First-principles data

crystal; symmetry; functional; remark; result
SnZn3Se4; P4/mmm; GGA-PBE; -; "volume of the conventional unit cell 172.3 Å³; number of atoms in the cell 8"
L12 PdPt3; -; LDA; -; volume of the conventional unit cell (Z = 1) 58.30 Å³
KYCoCl6; P312; GGA-PBEsol; -; "volume of the conventional unit cell 252.2 Å³; number of atoms in the cell 9"
Nb3V; Fm-3m; r²SCAN; -; "volume of the conventional unit cell (16 atoms) 275.4 Å³; volume per atom 17.21 Å³"
infinite-layer LaNiO2; -; r2SCAN+U+rVV10; -; "volume of the conventional unit cell (4 atoms) 52.44 Å³; volume per atom 13.11 Å³"
HfZrNi4In2; P-6m2; r²SCAN; -; "volume of the conventional unit cell 126.2 Å³; number of atoms in the cell 8"
KN3; P4/mmm; LDA; -; volume of the conventional unit cell (Z = 1) 62.28 Å³
TaSTe; R3m; LDA; -; volume of the conventional unit cell (hexagonal axes, 9 atoms) 195.0 Å³
Zr2VCN2; Imm2; GGA-PBEsol; -; volume of the conventional unit cell (12 atoms) 132.6 Å³
Sc3InO; Pmmm; r2SCAN-L; -; volume of the conventional unit cell (Z = 1) 90.15 Å³
MoSSe; Pm; PET-MAD-S 1.6+D3(BJ) (machine-learned potential); -; "volume of the conventional unit cell (Z = 4) 231.3 Å³; volume per atom 19.28 Å³"
SrCa5W2O12; R3; HSE; -; "volume of the conventional unit cell (hexagonal axes) 808.8 Å³; number of formula units Z 3"
chalcopyrite CdSnP2; -; LAK; -; "volume of the conventional unit cell 427.0 Å³; number of atoms in the cell 16; volume per atom 26.69 Å³"
CrSSe; P2/m; rev-vdW-DF2; doubtful; "volume of the conventional unit cell 104.2 Å³; number of atoms in the cell 6; volume per atom 17.36 Å³"
Ta3WC4; Pm-3m; GGA-PBEsol; -; "volume of the conventional unit cell 86.08 Å³; number of atoms in the cell 8"
Na3(BH4)2; R-3m; r2SCAN+rVV10; -; volume of the conventional unit cell (hexagonal axes, 39 atoms) 457.5 Å³